Calculated properties

Crystal, Space group, System, Theory, Remark, Result
RuPd3Pt12, P4/mmm, -, r²SCAN, -, ħω_p 5.46 eV; rms band velocity at the Fermi level 3.41 ×10⁵ m/s; figure of merit ρ_0λ 6.93 ×10⁻¹⁶ Ω m²; lowest Drude plasma frequency 4.64 eV; largest principal plasma frequency 5.82 eV; resistivity × MFP along the best axis 6.13 ×10⁻¹⁶ Ω m²
4H-SiC, -, complex of a magnesium-for-silicon substitution and a vacancy on the silicon sublattice (MgSi–VSi), HSE, Mg_Si–v_Si(-4) may not be converged; Mg_Si–v_Si can rearrange into a lower defect; shallow levels aren't counted, minimum stable defect charge q -4 e
ordered CsSr0.25Ca0.75Br3, "Im-3m, No. 229", -, HSE, -, theoretical band gap including spin-orbit coupling 5.53 eV
AgZn6Ga intermetallic, "Amm2, No. 38", -, r²SCAN, -, unscreened intraband plasma energy 8.54 eV; minimum unscreened ħω_p over polarizations 8.33 eV; ħω of the lowest plasmon 12.15 eV; quasi-static Q_LSPR (−ε_1/ε_2) at 633 nm 3.8; solar-weighted absorptance of an optically thick sample 11 %; daylight transmittance of a 10 nm film 22 %